When Sr2Ag2ZrSe2S3 (space group C2/m) is calculated with DFT-HSE06, the computed band gap is 0.94 eV.
We ran DFT-r2SCAN on Re$_3$P$_4$ (space group #12) and found that its percent change of axes for 1 percent of volume (a) is 0.31, its percent change of axes for 1 percent of volume (b) is 0.41 and its percent change of axes for 1 percent of volume (c) is 0.28.
We ran DFT-HSE06 on Cd$_3$Pb$_2$SSe$_4$ (space group #44) and found that its computed smallest direct gap is 1.772 eV.
When AgV4Te8 (space group R-3m) is calculated with r2SCAN+rVV10, the net moment is 0.00 μB per atom.
When holes in HfBa$_6$O$_8$ (space group #225) is calculated with HSE06 + SOC, the Seebeck coefficient at 900 K (doping 1e+18 per cm³) is 827 μV/K, the Seebeck coefficient at 900 K (doping 1e+19 per cm³) is 629 μV/K, the Seebeck coefficient at 900 K (doping 1e+20 per cm³) is 431 μV/K and the Seebeck coefficient at 900 K (doping 1e+21 per cm³) is 237 μV/K.
When AlZn$_2$Mg$_8$ (space group #71) is calculated with DFT-r2SCAN, the field gradient Vzz (Zn) is -0.96 ×10²¹ V/m², the field gradient's asymmetry (Zn) is 0.81, the quadrupole coupling size (Zn) is 2.82 MHz, the highest NQR line (Zn) is 0.770 MHz, the field gradient Vzz (Al) is -0.42 ×10²¹ V/m² and the field gradient's asymmetry (Al) is 0.46.
When AcSBr (space group #14) is calculated with r2SCAN+rVV10, the energy above hull is 4 meV/atom, the cohesive energy is 5.29 eV/atom, the density is 5.83 g/cm³ and the formation energy with spin-orbit coupling is -2.479 eV/atom.
When CrF$_3$ (space group #227) is calculated with r2SCAN+U, the field gradient Vzz (Cr) is 0.133 ×10²¹ V/m², the field gradient's asymmetry (Cr) is 0.11, the quadrupole coupling size (Cr) is 0.484 MHz, the highest NQR line (Cr) is 0.242 MHz, the field gradient Vzz (F) is 12.6 ×10²¹ V/m² and the field gradient's asymmetry (F) is 0.31.
We ran DFT-HSE06 on Cu$_2$Li$_3$F$_7$ (space group #36) and found that its sizes of the largest moments within atomic spheres (Cu) is 0.82 μB.
We ran DFT-HSE06 on SnGa$_2$NiAg$_2$La$_3$ (space group #46) (remark: doubtful: it includes the strain energy of another functional's geometry) and found that its energy of formation is -0.54 eV per atom.
We ran DFT-r2SCAN on SnRh$_2$Y$_2$ (space group #15) and found that its mean interband ε2 from 800 to 2500 nm is 35.
When NiAuSn2 (space group Pmmn) is calculated with DFT-r2SCAN, the energy of formation is -0.12 eV per atom.
When the (20-25) surface of CoAl2VO6 (space group R3) is calculated with DFT-r2SCAN (remark: may be polar), the surface energy is 1.42 J/m².
When MgAl8 (space group I4/mmm) is calculated with DFT-HSE06 (remark: doubtful), the density of states within about 0.2 eV of the Fermi level is 0.319 states/eV per atom.
We ran AM05 on SnNbTi$_2$ (space group #63) (remark: doubtful: it includes the strain energy of another functional's geometry) and found that its energy of formation is -0.36 eV per atom.
We ran DFT-PBEsol on NiErAs (space group #216) and found that its elastic Debye temperature is 271.9 K.
When Ga$_3$CuP$_2$Se$_2$ (space group #115) (temperature: 300, bands: hse06, carriers: electrons, doping: 19) is calculated with phonons at Γ and the response to a field (r2SCAN+rVV10), the static permittivity, as AMSET was given it is 11.5 and the polar phonon's effective energy is 37 meV.
We ran DFT-r2SCAN on ZnV$_5$ (space group #12) and found that its unscreened plasma energy of free electrons is 3.78 eV, its least unscreened plasma energy over polarisations is 2.86 eV, its lowest plasmon is 16.55 eV, its plasmonic quality −ε1/ε2 at 633 nm is 0.09, its sunlight absorbed by an opaque piece is 37 % and its daylight through a 10 nm film is 19 %.
When the Pt(100)/tetragonal BaTiO$_3$(100) interface is calculated with r2SCAN+rVV10 with HSE06 band edges (remark: this method failed a lab check: a barrier's change between two metals on one substrate), the electron barrier is 0.43 eV and the hole barrier is 2.85 eV.
When Mo$_5$W$_4$ (space group #139) is calculated with DFT-r2SCAN (remark: metallic, and in good metals electrons carry most of the heat), the bulk over shear modulus is 2.07, the longitudinal sound speed is 5.84 km/s, the transverse sound speed is 3.16 km/s, the mean sound speed is 3.53 km/s, the Debye temperature is 419 K and the minimum lattice thermal conductivity is 1.1 W/(m K).
We ran DFT-r2SCAN on PtMn$_3$(20$\bar{2}$1) surface (space group #194) and found that its surface energy is 1.61 J/m².
When a neutral missing Zr atom in Co$_2$Zr$_6$Sc (space group #71) (8n site at (0.31, 0.2, 0), Zr-rich conditions) is calculated with DFT-r2SCAN (remark: ends as Sc on Zr's site beside a vacancy of Sc), the defect formation energy is 1.02 eV.
We ran DFT-r2SCAN on Ti$_4$C (space group #166) and found that its states at the Fermi level is 0.83 per eV per atom.
We ran r2SCAN+U on PuScPbO$_6$ (space group #163) and found that its net moment is 0.00 μB per atom.
When ScAuS$_2$ (space group #160) is calculated with DFT-r2SCAN, the gap slope with pressure is -38.4 meV/GPa, the computed gap slope with log volume is 2.98 eV and the hydrostatic bulk modulus is 77.5 GPa.
We ran DFT-r2SCAN on Sn$_4$Ag$_3$CuLa$_2$ (space group #115) and found that its mean Bader basin volume (La) is 24.9 Å³, its mean Bader basin volume (Cu) is 17.5 Å³, its mean Bader basin volume (Ag) is 22.7 Å³ and its mean Bader basin volume (Sn) is 26.1 Å³.
We ran DFT-r2SCAN on InPd$_6$V (space group #123) and found that its bulk modulus is 171 GPa.
We ran DFT-r2SCAN on V$_2$BaSiO$_8$ (space group #12) and found that its elastic constant (C46) is -4.7 GPa.
We ran r2SCAN, of the electrons alone, at long wavelengths on Nb$_5$Ti$_4$Li$_5$SiO$_{25}$ (space group #1) and found that its birefringence is 0.015 and its refractive index is 2.179.
We ran r2SCAN+U on FeY$_2$O$_5$ (space group #62) and found that its plasma frequency is 0.64 eV, its rms Fermi velocity is 1.77 ×10⁵ m/s, its resistivity times mean free path is 254 ×10⁻¹⁶ Ω m², its lowest plasma frequency is 0.48 eV, its highest plasma frequency is 0.81 eV and its resistivity times mean free path along best axis is 179 ×10⁻¹⁶ Ω m².
When CrCu$_2$O$_5$ (space group #15) is calculated with r2SCAN+U, the largest atomic moment is 0.66 μB, the magnetisation is 0.00 T and the lead of parallel spins over the best other order is -30 meV per magnetic atom.
When Ga$_8$Cu$_3$Ca$_3$ (space group #12) is calculated with DFT-r2SCAN, the states at the Fermi level per eV per atom of its element (Ca 3d) is 0.28, the states at the Fermi level per eV per atom of its element (Cu 3d) is 0.097, the states at the Fermi level per eV per atom of its element (Ga 4s) is 0.050 and the states at the Fermi level per eV per atom of its element (Ga 4p) is 0.27.